Computed values

Within r2SCAN+rVV10 shifted to the HSE06 gap, 3R-TaS2 (R3m) is found to have a refractive index in the long-wavelength limit of 4.87, an ε$_{inf}$ of 23.7, a real part of the complex refractive index at 589 nm of 2.67, a double refraction at long wavelengths of 2.935, a Δn at 589 nm of 0.481 and a lowest photon energy with direct absorption coefficient α$_{dir}$ ≥ 1 μm⁻¹ of 0.55 eV.
K$_{2}$Y$_{2}$ZrS$_{6}$ (C2/m) was studied in r2SCAN+rVV10 shifted to the HSE06 gap, where its refractive index in the long-wavelength limit equals 2.24, its ε$_{inf}$ equals 5.00, its real part of the complex refractive index at 589 nm equals 2.38, its double refraction at long wavelengths equals 0.169, its Δn at 589 nm equals 0.227 and its Abbe's number equals 11.
Within r2SCAN+U shifted to the HSE06 gap, Sr$_{5}$La$_{5}$CuNi$_{4}$O$_{20}$ (P1) is found to have a refractive index in the long-wavelength limit of 3.92, an ε$_{inf}$ of 15.4, a real part of the complex refractive index at 589 nm of 1.65, a double refraction at long wavelengths of 2.082, a Δn at 589 nm of 1.803 and a lowest photon energy with direct absorption coefficient α$_{dir}$ ≥ 1 μm⁻¹ of 0.67 eV.
Within r2SCAN+rVV10 shifted to the HSE06 gap, NaGaBr$_{3}$ (P2$_{1}$/m) is found to have a refractive index in the long-wavelength limit of 1.84, an ε$_{inf}$ of 3.39, a real part of the complex refractive index at 589 nm of 1.89, a double refraction at long wavelengths of 0.017, a Δn at 589 nm of 0.021 and an Abbe's number of 22.
Within r2SCAN+rVV10 shifted to the HSE06 gap, PaIBr (C2/m) is found to have a refractive index in the long-wavelength limit of 4.47, an ε$_{inf}$ of 19.9, a real part of the complex refractive index at 589 nm of 2.87, a double refraction at long wavelengths of 2.389, a Δn at 589 nm of 0.652 and a lowest photon energy with direct absorption coefficient α$_{dir}$ ≥ 1 μm⁻¹ of 0.52 eV.
Within r2SCAN shifted to the HSE06 gap, Ca$_{5}$Ge$_{2}$N$_{6}$ (C2/m) is found to have a refractive index in the long-wavelength limit of 2.21, an ε$_{inf}$ of 4.88, a real part of the complex refractive index at 589 nm of 2.30, a double refraction at long wavelengths of 0.067, a Δn at 589 nm of 0.086 and an Abbe's number of 18.
Within r2SCAN shifted to the HSE06 gap, Ra$_{2}$PtH$_{4}$ (I4/mmm) is found to have a refractive index in the long-wavelength limit of 2.44, an ε$_{inf}$ of 5.94, a real part of the complex refractive index at 589 nm of 2.83, a double refraction at long wavelengths of 0.207, a Δn at 589 nm of 0.528 and a lowest photon energy with direct absorption coefficient α$_{dir}$ ≥ 1 μm⁻¹ of 2.58 eV.
Li5USe5 (C2/m) was studied in r2SCAN shifted to the HSE06 gap, where its refractive index in the long-wavelength limit equals 2.46, its ε$_{inf}$ equals 6.07, its real part of the complex refractive index at 589 nm equals 3.39, its double refraction at long wavelengths equals 0.059, its Δn at 589 nm equals 0.783 and its lowest photon energy with direct absorption coefficient α$_{dir}$ ≥ 1 μm⁻¹ equals 2.01 eV.
CeYO$_{2}$Se (Cm) was studied in r2SCAN shifted to the HSE06 gap, where its refractive index in the long-wavelength limit equals 2.06, its ε$_{inf}$ equals 4.23, its real part of the complex refractive index at 589 nm equals 2.10, its double refraction at long wavelengths equals 0.089, its Δn at 589 nm equals 0.098 and its Abbe's number equals 31.
ZnZrO3 (R-3c) was studied in r2SCAN shifted to the HSE06 gap, where its refractive index in the long-wavelength limit equals 2.04, its ε$_{inf}$ equals 4.15, its real part of the complex refractive index at 589 nm equals 2.08, its double refraction at long wavelengths equals 0.035, its Δn at 589 nm equals 0.037 and its Abbe's number equals 36.
Within r2SCAN+rVV10 shifted to the HSE06 gap, C$_{12}$H$_{12}$Cl$_{2}$N$_{2}$O$_{3}$ (P-1) is found to have a refractive index in the long-wavelength limit of 1.85, an ε$_{inf}$ of 3.41, a real part of the complex refractive index at 589 nm of 1.98, a double refraction at long wavelengths of 0.668, a Δn at 589 nm of 0.928 and a lowest photon energy with direct absorption coefficient α$_{dir}$ ≥ 1 μm⁻¹ of 3.08 eV.
Li$_{2}$CuH$_{3}$ (C2/c) was studied in r2SCAN shifted to the HSE06 gap, where its refractive index in the long-wavelength limit equals 2.20, its ε$_{inf}$ equals 4.82, its real part of the complex refractive index at 589 nm equals 2.34, its double refraction at long wavelengths equals 0.189, its Δn at 589 nm equals 0.281 and its Abbe's number equals 10.